When ScAgAl (space group Amm2, No. 38) is calculated with PET-OMat-S (machine-learned potential), the highest phonon frequency at q = 0 for the cell used in the calculation is 290.4 1/cm. When KRb3SeSO6 (space group P3m1, No. 156) is calculated with DFT-r2SCAN, the highest phonon frequency at q = 0 for the cell used in the calculation is 954.2 1/cm. When ZrTa5Pd2Zn4 (space group I4/mmm, No. 139) is calculated with PET-MAD-S 1.6 (machine-learned potential), the highest phonon frequency at q = 0 for the cell used in the calculation is 227.0 1/cm.